First-principles data

r2SCAN meta-GGA run on Al5Ga3Ru6 (space group Pm) finished: unit cell volume = 206.7 Å³, number of atoms in the cell = 14, volume per atom = 14.76 Å³
r2SCAN meta-GGA run on AlCoRuSi (space group P4/nmm) finished: unit-cell volume (Z = 2) = 94.24 Å³
PET-MAD-S 1.6+D3(BJ) (machine-learned potential) run on PN2F5 (space group P1) finished: volume of the conventional unit cell = 122.6 Å³, number of formula units Z = 1
GGA-PBEsol run on NbO3Pb (space group Pm-3m) finished: volume of the unit cell (5 atoms) = 65.58 Å³
r2SCAN meta-GGA run on O3SrTh (space group R3c) finished: unit cell volume (hexagonal axes, Z = 6) = 520.5 Å³, volume per atom = 17.35 Å³
GGA-PBE run on BaHf2O6Sr (space group Pmm2) finished: unit cell volume (10 atoms) = 145.9 Å³, volume per atom = 14.59 Å³
GGA-PBEsol run on Au5Ni (space group P4/mmm) finished: volume of the unit cell (6 atoms) = 95.28 Å³
r2SCAN meta-GGA run on BiCa2In5 (space group P4/mmm) finished: cell volume V = 214.1 Å³, number of formula units Z = 1
r2SCAN meta-GGA run on GePb2Sn (space group R-3m) finished: unit-cell volume (hexagonal axes) = 847.8 Å³, number of atoms in the cell = 24, volume per atom = 35.33 Å³
r²SCANh run on BaO32Sn4Sr23 (space group Cmmm) finished: unit cell volume = 2087 Å³, number of atoms in the cell = 120
GGA-PBEsol run on ZnCd4SeS4 (space group P1) finished: cell volume V (10 atoms) = 242.1 Å³
SevenNet-0 (machine-learned potential) run on SnGeO4 (space group Pnc2) finished: conventional cell volume = 131.5 Å³, number of atoms in the cell = 12, volume per atom = 10.96 Å³
PET-OMAD-S (machine-learned potential) run on I6K2Pt (space group P4/mnc) finished: volume of the conventional unit cell = 653.3 Å³, number of formula units Z = 2
GGA-PBEsol run on Au2Ba2Na2SeTe3 (space group P1) finished: unit-cell volume (10 atoms) = 330.8 Å³
r2SCAN meta-GGA run on CuMoRh2 (space group I4/mmm) finished: cell volume = 108.8 Å³, number of formula units Z = 2
r²SCAN+D3(BJ) run on BaBrI (space group Pnma) finished: cell volume (Z = 4) = 445.8 Å³
SevenNet-l3i5 (machine-learned potential) run on InLa4SbSe2 (space group P2/m) finished: cell volume (8 atoms) = 255.9 Å³
r²SCAN+SOC run on Mg2Pd3Sc (space group P4/mmm) finished: conventional cell volume = 98.97 Å³, number of atoms in the cell = 6
DFT-LDA run on Cu3Ni3In2Sb2 (space group Pmm2) finished: unit cell volume (Z = 1) = 156.0 Å³
r²SCAN+rVV10 run on C14H18ClCuN4S2 (space group P-1) finished: conventional cell volume = 822.4 Å³, number of atoms in the cell = 80
r2SCAN meta-GGA run on AgScSe2 (space group C2/m) finished: volume of the conventional unit cell (Z = 2) = 174.5 Å³
r2SCAN meta-GGA run on AuMg4Pd3 (space group R-3m) finished: cell volume (hexagonal axes) = 387.3 Å³, number of formula units Z = 3, volume per atom = 16.14 Å³
PET-MAD-S 1.6 (machine-learned potential) run on InGa3AsSb3 (space group P3m1) finished: volume of the unit cell (8 atoms) = 231.0 Å³
r2SCAN meta-GGA run on AuRhTh2 (space group P-6m2) finished: conventional cell volume = 106.2 Å³, number of formula units Z = 1
r2SCAN meta-GGA run on HfN6P2Si (space group C2/c) finished: cell volume V (Z = 4) = 375.2 Å³, volume per atom = 9.380 Å³
rVV10 run on MoSe2 (space group C2/m) finished: cell volume = 259.4 Å³, number of atoms in the cell = 12, volume per atom = 21.62 Å³
GGA-PBEsol run on Sc5Sb4Se (space group Immm) finished: unit-cell volume = 471.1 Å³, number of atoms in the cell = 20, volume per atom = 23.56 Å³
r²SCAN+rVV10 run on Ge6Se8Sn (space group R-3) finished: unit-cell volume (hexagonal axes, Z = 3) = 1166 Å³
r²SCAN+U+rVV10 run on Cr12Ge6O27Cl4F2 (space group C2) finished: unit-cell volume = 1481 Å³, number of atoms in the cell = 102
GGA-PBEsol run on O2PtS2Sr2 (space group I4/mmm) finished: unit cell volume (14 atoms) = 245.8 Å³
DFT-LDA run on S3Se (space group P1) finished: cell volume = 91.71 Å³, number of atoms in the cell = 4
r2SCAN meta-GGA run on CCa2N (space group P-1) finished: volume of the conventional unit cell (Z = 2) = 151.0 Å³